[r²SCAN + SOC] CdIn2S4 in Fd-3m, electrons: thermoelectric power at 600 K and a carrier density of 1e+18 cm⁻³ = -337 μV K⁻¹, thermoelectric power at 600 K and a carrier density of 1e+19 cm⁻³ = -157 μV K⁻¹, thermoelectric power at 600 K and a carrier density of 1e+20 cm⁻³ = -54 μV K⁻¹
[r²SCAN+rVV10 with HSE06 band edges] hexagonal perovskite Ba5Nb4O15(0001) on rhombohedral MoS2(0001): ΔE_v (Ba5Nb4O15 relative to MoS2) = 0.110 eV, ΔE_c (Ba5Nb4O15 relative to MoS2) = 2.80 eV
[rMS-RPBEl] InGaFe in Pmmm, #47: total magnetic moment per atom = 0.5 μB per atom
[HSE06] Co(IO3)2 (cobalt iodate) in P2_1, #4: electronic contribution to the dielectric constant = 3.82, index of refraction = 1.96, birefringence Δn = 0.188, sub-bandgap reflectance = 0.104, electronic contribution to the polarizability = 15.3 Å³ per formula unit
[HSE06] Hf2ZrS6 in Cm, +2% uniaxial strain along [100]: calculated minimum direct energy gap = 1.937 eV, strain energy E_s = 2.486 meV atom⁻¹, uniaxial tensile stress (negative in compression) = 1.756 GPa
[r2SCAN] In3Au2 in P6_3/mmc, #194: calculated E_g (with SOC) = 0.00 eV
[r²SCAN+rVV10] Zn2Hg2TeSe3 in C2, #5: calculated energy band gap = 0.4 eV
[r²SCAN + SOC] ZnMgS2 in Pmn2_1, #31, p-type carriers: maximum power factor divided by relaxation time at 300 K with a Seebeck coefficient magnitude of at least 100 μV/K = 12 ×10¹⁰ W/(m K² s)
[r²SCAN+rVV10] C7H9NO4S in P-1: K/μ = 1.97, compressional wave velocity = 4.41 km s⁻¹, shear sound velocity = 2.43 km s⁻¹, Debye-averaged speed of sound = 2.71 km s⁻¹, Debye temperature = 391 K, κ_min = 1.2 W m⁻¹ K⁻¹
[PET-OMAD-S (machine-learned potential)] Pt2Ti2GeSi in P-4m2, #115: mean atomic volume = 17 Å³/atom
[r²SCAN+rVV10 with HSE06 band edges] fcc Au(110) deposited on tetragonal InGaAs2(100) [zincblende (110)] (remark: this method failed a lab check: a barrier's change between two metals on one substrate): Schottky barrier Φ_n = 0.163 eV, Schottky barrier Φ_p = 0.396 eV
[r2SCAN] AlLa2Ge2 in C2/c, #15: paramagnetic Curie–Weiss temperature = 123 K
[r2SCAN] Li3NpV2S6 in C2/m: Bader partial charge averaged over Li sites = 0.90 e, Bader partial charge averaged over Np sites = 1.97 e, Bader partial charge averaged over V sites = 1.46 e, Bader partial charge averaged over S sites = -1.27 e
[HSE06] (Ta0.875V0.125)2O5 in C2/c, #15, disordered solid solution: calculated E_g (with SOC) = 3.54 eV
[r2SCAN] Al4GaIr3La2 in P-4m2, #115: imaginary dielectric function ε_2 (interband only) at 3 eV = 13, imaginary dielectric function ε_2 (interband only) at 5 eV = 7.6
[r²SCAN + SOC] TiPtSi in F-43m (remark: The undoped crystal's own electrons and holes change the coefficient by 10 μV/K or more up to 10¹⁹ per cm³ at 900 K, and the second set's often at heavier doping and lower temperature too. Those values hang on the gap, and on giving electrons and holes the same relaxation time. HSE06 gives these bands a gap of 1.55 eV): intrinsic thermopower at 600 K = -355 μV K⁻¹, intrinsic thermopower at 900 K = -223 μV K⁻¹
[N12] BiRuO3 in Pm-3m, #221, on the lattice of CrBiO3: density of states within about 0.4 eV of the Fermi energy = 0.755 states/eV per atom
[HSE06] beta-OsP4 in P-1: electronic contribution to the dielectric constant = 13.3, index of refraction = 3.65, birefringence Δn = 0.113, sub-bandgap reflectance = 0.325, electronic contribution to the polarizability = 15.0 Å³ per formula unit
[r2SCAN] Pb2BO3Br in P321, #150: shear modulus μ = 15 GPa, E = 39 GPa
[r²SCAN+rVV10] ZrI4 in C2/c: effective electron mass at 7° to the [10−1] direction = 1.5 m_e, conduction-band effective mass along the [101] axis = 2.7 m_e, electron effective mass along b = 3.8 m_e
[r2SCAN] Ru5Hf3B2 in P4/mbm, #127: g(E_F) = 0.59 per eV per atom
[r²SCAN with hybrid band edges] amorphous B0.9La0.1O1.5 in contact with GaN (remark: a learned potential made the glass): ΔE_v (GaN relative to B0.9La0.1O1.5) = 1.63 eV
[r2SCAN] AuSbTeO6 in P-31c, #163: average Bader volume of Au = 21.9 Å³, average Bader volume of Sb = 9.5 Å³, average Bader volume of Te = 9.1 Å³, average Bader volume of O = 14.2 Å³
[r²SCAN+rVV10] C7H6CoN4 in C2/c, #15: Bader partial charge averaged over Co sites = 1.26 e, Bader partial charge averaged over C sites = 0.26 e, Bader partial charge averaged over N sites = -0.86 e, Bader partial charge averaged over H sites = 0.06 e
[HSE06 + SOC] InAsP (P fraction 0.5)/InGaAs (In fraction 0.8125) on InAs0.5P0.5(001): ΔE_c (In0.8125Ga0.1875As relative to InAs0.5P0.5) = -0.201 eV, ΔE_v (InAs0.5P0.5 relative to In0.8125Ga0.1875As) = -0.210 eV, calculated band gap E_g of InAs0.5P0.5 = 0.814 eV, calculated band gap E_g of In0.8125Ga0.1875As = 0.403 eV
[r2SCAN] GaN(000-1) covered by ScAu: γ_int = 0.91 J m⁻²
[r2SCAN] MnPtCuZn in F-43m: Mn 3d PDOS at E_F (states/eV/Mn atom) = 0.32, Pt 5d PDOS at E_F (states/eV/Pt atom) = 0.19, Cu 3d PDOS at E_F (states/eV/Cu atom) = 0.083, Zn 3d PDOS at E_F (states/eV/Zn atom) = 0.006
[r2SCAN] Cu2Pd6Mg in P-3m1, #164: unscreened Drude plasma energy = 4.16 eV, smallest principal Drude plasma energy ħω_p = 3.68 eV, lowest plasmon excitation energy = 7.31 eV, Q_LSP (−ε′/ε″) at 633 nm = 0.58, solar absorptance α_s (opaque) = 34 %, luminous transmittance T_lum for a 10 nm thin film = 28 %
[r2SCAN] MgO in Fm-3m, Ga on Mg's site next to Sc on Mg's site: (+2/0) defect level above the top of the valence band = 4.32 eV, (0/-1) defect level above the top of the valence band = 5.68 eV
[r²SCAN+U] Cs3Mn3V4O16 in P-1: electron effective mass for density of states calculations = 6.9 m_e, N_c at 300 K = 4.5e+20 cm^-3, energy separation to the next conduction band of the same spin = 0.57 eV, E_CBM(opposite spin) − E_CBM = 1.23 eV, hole effective mass m_h* = 10 m_e, density-of-states mass m_d* for holes = 6.0 m_e
[r2SCAN] Co7Fe in P-6m2, #187: calculated energy band gap = 0.0 eV
[r2SCAN] NiLi4H4 in P4_2/n, #86: density ρ = 1.99 g/cm³, energy above the convex hull of competing phases = 92 meV atom⁻¹, E_coh = 2.58 eV/atom